Calculations on Ba8Ti3Nb4O24 (space group P3m1) with DFT (r2SCAN) yield a magnetic moment of 0.00 μB/formula unit.

Calculations on B2 YCu with DFT (r2SCAN) yield a total spin moment of 0.00 μB per formula unit.

Calculations on rhombohedral Li2TiMoO6 (space group R3) with r²SCAN+rVV10 yield a total spin moment of 0.00 μB/formula unit.

Calculations on monoclinic WNi2Pt6 (space group C2/m) with DFT (r2SCAN) yield a M_tot of 0.00 μB per formula unit.